Simulation summary

We ran r2SCAN on GePN3 (No. 4) and found that its ion-clamped dielectric constant is 4.36, its ε_ionic is 4.22, its RI is 2.09, its optical anisotropy Δn is 0.144, its below-gap reflectance is 0.124 and its electronic contribution to the polarizability is 7.53 Å³ per formula unit.
When Sr4Ni3O9 (No. 150) is calculated with r²SCAN+U and HSE06, the ion-clamped dielectric constant is 4.68, the ε_ionic is 17.2, the RI is 2.16, the optical anisotropy Δn is 0.314, the below-gap reflectance is 0.135 and the electronic contribution to the polarizability is 26.4 Å³ per formula unit.
We ran r2SCAN on SrAlB3O7 (No. 67) and found that its ion-clamped dielectric constant is 3.01, its ε_ionic is 5.88, its RI is 1.74, its optical anisotropy Δn is 0.011, its below-gap reflectance is 0.072 and its electronic contribution to the polarizability is 10.1 Å³ per formula unit.
We ran HSE06 on La2MgSiO6 (No. 148) and found that its ion-clamped dielectric constant is 4.14, its RI is 2.03, its optical anisotropy Δn is 0.014, its below-gap reflectance is 0.116 and its electronic contribution to the polarizability is 13.5 Å³ per formula unit.
We ran HSE06 on NbV3O8 (No. 8) and found that its ion-clamped dielectric constant is 5.03, its RI is 2.24, its optical anisotropy Δn is 0.154, its below-gap reflectance is 0.147 and its electronic contribution to the polarizability is 20.0 Å³ per formula unit.
When NASICON-type Na4Zr2Ge3O12 is calculated with r2SCAN, the ion-clamped dielectric constant is 3.12, the ε_ionic is 9.78, the RI is 1.77, the optical anisotropy Δn is 0.049, the below-gap reflectance is 0.077 and the electronic contribution to the polarizability is 28.7 Å³ per formula unit.
We ran HSE06 on K3BiAs6Se12 (No. 147) and found that its ion-clamped dielectric constant is 7.19, its RI is 2.68, its optical anisotropy Δn is 0.611, its below-gap reflectance is 0.209 and its electronic contribution to the polarizability is 101 Å³ per formula unit.
We ran r2SCAN on NdAsO4 (P21/c) and found that its ion-clamped dielectric constant is 3.57, its ε_ionic is 8.42, its RI is 1.89, its optical anisotropy Δn is 0.073, its below-gap reflectance is 0.095 and its electronic contribution to the polarizability is 8.79 Å³ per formula unit.
We ran r²SCAN and PBEsol+U on samsonite (Ag4MnSb2S6) and found that its ion-clamped dielectric constant is 9.99, its ε_ionic is 7.09, its RI is 3.16, its optical anisotropy Δn is 0.053, its below-gap reflectance is 0.270 and its electronic contribution to the polarizability is 50.5 Å³ per formula unit.
When Zn2MnSbO6 (No. 1) is calculated with HSE06, the ion-clamped dielectric constant is 4.49, the RI is 2.12, the optical anisotropy Δn is 0.152, the below-gap reflectance is 0.129 and the electronic contribution to the polarizability is 13.8 Å³ per formula unit.
We ran HSE06 on vanadium dioxide (VO2) (No. 2) and found that its ion-clamped dielectric constant is 5.00, its RI is 2.24, its optical anisotropy Δn is 0.297, its below-gap reflectance is 0.146 and its electronic contribution to the polarizability is 4.81 Å³ per formula unit. When VO2 (P21/c) is measured, the electronic permittivity is 9.7 and the refractive index is 2.51 (at 630 nm).
When InSbS3 (No. 62) is calculated with r²SCAN and r²SCAN+rVV10, the ion-clamped dielectric constant is 8.43, the ε_ionic is 18.2, the RI is 2.90, the optical anisotropy Δn is 0.289, the below-gap reflectance is 0.238 and the electronic contribution to the polarizability is 20.1 Å³ per formula unit.
When Sb2Te5 (C2/m) is calculated with r²SCAN and r²SCAN+rVV10, the ion-clamped dielectric constant is 16.2, the ε_ionic is 25.6, the RI is 4.03, the optical anisotropy Δn is 1.630, the below-gap reflectance is 0.363 and the electronic contribution to the polarizability is 54.7 Å³ per formula unit.
When double perovskite Ca2MgIrO6 is calculated with HSE06, the ion-clamped dielectric constant is 5.26, the RI is 2.29, the optical anisotropy Δn is 0.063, the below-gap reflectance is 0.154 and the electronic contribution to the polarizability is 16.1 Å³ per formula unit.
When iron tetraphosphide (FeP4) (No. 20) is calculated with HSE06, the ion-clamped dielectric constant is 14.3, the RI is 3.78, the optical anisotropy Δn is 0.126, the below-gap reflectance is 0.338 and the electronic contribution to the polarizability is 13.7 Å³ per formula unit.
When In2SbP (No. 122) is calculated with r²SCAN and r²SCAN+rVV10, the ion-clamped dielectric constant is 12.4, the ε_ionic is 2.72, the RI is 3.53, the optical anisotropy Δn is 0.033, the below-gap reflectance is 0.311 and the electronic contribution to the polarizability is 22.5 Å³ per formula unit.